Calculated properties

Formula & Symmetry & Theory & Remark & Result \\
\hline
Hf$_6$Mo$_2$Re$_6$W$_3$Zn & C2 & r2SCAN & - & unit cell volume (36 atoms) 627.1 Å³ \\
Ag$_3$RbS$_2$ & C2/m & SCAN & - & unit cell volume (Z = 4) 548.9 Å³ \\
C$_4$H$_{20}$MnN$_4$Te$_2$ & C2/c & r2SCAN+rVV10 & - & unit cell volume (Z = 4) 1216 Å³; volume per atom 9.810 Å³ \\
CoCu & R$\bar{3}$m & MEAM (force field) & - & unit cell volume (hexagonal axes) 69.64 Å³; number of atoms in the cell 6 \\
Cl$_6$CsCuPu & C2 & r2SCAN+rVV10 & - & unit cell volume (36 atoms) 1172 Å³; volume per atom 32.55 Å³ \\
rutile germanium oxide & P4$_2$/mnm & LDA & - & unit cell volume 56.14 Å³; number of formula units Z 2 \\
TiCs$_{2}$Br$_{5}$I & I4mm & PBEsol & - & unit cell volume (Z = 2) 625.3 Å³ \\
As$_3$Cu$_2$PtSr$_3$ & P$\bar{6}$2m & r2SCAN+rVV10 & - & unit cell volume (9 atoms) 202.7 Å³ \\
CrCuF$_6$Sr & I4/mmm & r2SCAN+U & - & unit cell volume (Z = 4) 520.9 Å³ \\
KP$_2$S$_6$Sb & P2$_1$ & PBE & - & unit cell volume (Z = 2) 539.2 Å³; volume per atom 26.96 Å³ \\
N$_5$OV$_6$ & I4/mmm & SevenNet-0 (machine-learned potential) & - & unit cell volume (Z = 2) 240.0 Å³; volume per atom 10.00 Å³ \\
Al$_2$As$_5$B$_2$In$_4$Sb$_3$ & Amm2 & r2SCAN & - & unit cell volume 801.6 Å³; number of formula units Z 2; volume per atom 25.05 Å³ \\
Be$_2$F$_8$Na$_2$Sr & R$\bar{3}$m & PBEsol & - & unit cell volume (hexagonal axes) 451.3 Å³; number of formula units Z 3; volume per atom 11.57 Å³ \\
Sc6SbAs2P3 & C2/m & r2SCAN & - & unit cell volume (Z = 2) 489.4 Å³; volume per atom 20.39 Å³ \\
Ca$_2$O$_6$OsSc & P2$_1$/c & HSE06 & not the ground state & unit cell volume (Z = 2) 237.8 Å³; volume per atom 11.89 Å³ \\
Sr2K2NiO2Se2 & I4/mmm & PET-OMat-S (machine-learned potential) & - & unit cell volume (Z = 2) 392.1 Å³ \\
CGe$_5$Si$_{10}$ & P3m1 & PBEsol & - & unit cell volume 315.9 Å³; number of atoms in the cell 16 \\
Ge$_3$Li$_6$Pt$_8$Rh$_4$Si$_3$ & P4/mmm & r2SCAN+rVV10 & - & unit cell volume 309.6 Å³; number of formula units Z 1 \\
RhPt5 & Cmmm & HSEsol & - & unit cell volume 174.3 Å³; number of atoms in the cell 12; volume per atom 14.52 Å³ \\
S$_2$Se$_4$Zr$_3$ & R3 & rVV10 & - & unit cell volume (hexagonal axes, Z = 3) 677.9 Å³ \\
CaMgSnPBr3 & Pmmm & MACE-MPA-0 (machine-learned potential) & - & unit cell volume 198.9 Å³; number of atoms in the cell 7 \\
Bi$_2$SnTe$_4$ & R$\bar{3}$m & HSE06+D3 & - & unit cell volume (hexagonal axes, 21 atoms) 670.5 Å³ \\
TiRuCoCu & Pmmm & PBEsol & - & unit cell volume (4 atoms) 49.57 Å³; volume per atom 12.39 Å³ \\
HO$_2$Y & Pmn2$_1$ & r2SCAN & - & unit cell volume (8 atoms) 92.59 Å³; volume per atom 11.57 Å³ \\